According to DFT-r2SCAN, V3Fe2N (P4132) has a cell volume of 268.1 Å³ and a number of formula units Z of 4. According to r2SCAN+U, cubic YNi4Au3O12 (Im-3, No. 204) has a unit cell volume (40 atoms) of 407.6 Å³ and a volume per atom of 10.19 Å³. According to MACE-MPA-0+D3(BJ) (machine-learned potential), LuScTa2O8 (P2) has a unit cell volume (12 atoms) of 145.1 Å³. At the GFN1-xTB (tight binding) level, rhombohedral Ga5As4Sb (R3m, No. 160) shows a unit-cell volume (hexagonal axes, 30 atoms) of 752.0 Å³ and a volume per atom of 25.07 Å³. At the DFT-r2SCAN level, HfSn3O8 (C222) shows a cell volume V (Z = 2) of 329.9 Å³ and a volume per atom of 13.75 Å³. At the OFR2 level, monoclinic CuF2 (P21/c) shows a unit cell volume (Z = 2) of 68.28 Å³ and a volume per atom of 11.38 Å³. At the DFT-PBE level, CsBiF6 (Fm-3m) shows a conventional cell volume of 1028 Å³ and a number of atoms in the cell of 32. At the DFT-PBEsol level, monoclinic CuMnOS (Pm, No. 6) shows a unit cell volume (4 atoms) of 51.44 Å³. According to PET-MAD-S 1.6 (machine-learned potential), Y2Pd2Pt4Si (C2/m) has a unit-cell volume of 318.1 Å³ and a number of formula units Z of 2. At the DFT-PBEsol level, CsCl-type platinum manganese (remark: not the ground state) shows a unit-cell volume of 29.28 Å³ and a number of formula units Z of 1. According to DFT (LDA), tetragonal IrNiCu4 (P4/mmm, No. 123) has a volume of the unit cell (6 atoms) of 68.55 Å³. At the PET-OMat-S (machine-learned potential) level, trigonal RuAl3 (P-3m1, No. 164) shows a cell volume of 61.92 Å³, a number of formula units Z of 1 and a volume per atom of 15.48 Å³. According to DFT-PBEsol, monoclinic Pb2SeS (C2/m, No. 12) has a volume of the conventional unit cell (16 atoms) of 432.4 Å³. At the DFT-PBEsol level, Th3P4-type La3Te4 shows a cell volume V (28 atoms) of 864.1 Å³ and a volume per atom of 30.86 Å³. At the SevenNet-0 (machine-learned potential) level, trigonal BaTiRuO6 (P-31m, No. 162) shows a unit-cell volume (Z = 2) of 278.7 Å³. At the DFT-r2SCAN level, orthorhombic Ce4NiPbSb3 (Immm, No. 71) shows a unit-cell volume (Z = 4) of 1108 Å³ and a volume per atom of 30.77 Å³.